| formula | space group | functional | result |
|---|---|---|---|
| NiPd5GeSi2 | #38 | SOGGA11 | conventional cell volume 263.2 Å³; number of formula units Z 2 |
| RbSb | P212121 | HSE | conventional cell volume 701.9 Å³; number of atoms in the cell 16 |